Simulation summary

Rb2ZnCl4 [I4/mmm] | PET-MAD-S 1.6 (machine-learned potential) | modulus of rigidity (Hill average) 11.47 GPa | polycrystalline Young's modulus (Hill) 29.57 GPa | elastic stiffness constant C$_{11}$ 41.72 GPa | elastic stiffness constant C$_{12}$ 9.12 GPa | elastic stiffness constant C$_{13}$ 16.24 GPa | elastic stiffness constant C$_{33}$ 44.88 GPa
SrAu6Ga2 [C2/m] | r2SCAN meta-GGA | V$_{zz}$ at the Sr nucleus -2.14 ×10²¹ V/m² | Sr-site field-gradient asymmetry parameter 0.38 | size of the Sr NMR quadrupolar coupling C$_Q$ 15.8 MHz | highest ν$_{NQR}$(Sr) 2.60 MHz | V$_{zz}$ at the Ga nucleus 2.59 ×10²¹ V/m² | Ga-site field-gradient asymmetry parameter 0.06
Sn$_2$Ge$_3$ [R3m] | r²SCAN+SOC | formation energy per atom 0.05 eV atom⁻¹
Sr3Pd4Ga4 [I-43m] | r2SCAN meta-GGA | average Bader volume per Sr atom 20.1 Å3 | average Bader volume per Pd atom 23.9 Å3 | average Bader volume per Ga atom 21.7 Å3